First-principles data

When La12Co5Pt [C2/m] is calculated with r2SCAN+rVV10, the hull distance is 125 meV/atom, the cohesive energy per atom is 4.61 eV atom⁻¹, the density of states at the Fermi level is 0.93 per eV per atom, the Sommerfeld parameter γ from the bare DOS at EF is 39.6 mJ/(mol K²), the density ρ is 6.51 g/cm³ and the spin-orbit-corrected formation energy per atom is -0.059 eV atom⁻¹.
We ran DFT-r2SCAN on RbScHBP2O9 [P-1] and found that its vibrational entropy at 50 K is 18 J/(mol K), its vibrational entropy at 100 K is 61 J/(mol K), its vibrational entropy at 200 K is 153 J/(mol K), its vibrational entropy at 298 K is 232 J/(mol K), its vibrational entropy at 600 K is 422 J/(mol K) and its vibrational entropy at 1000 K is 590 J/(mol K).